LiCa3NbN4 (I41/a) / r2SCAN / volume of the unit cell (144 atoms): 2383 Å³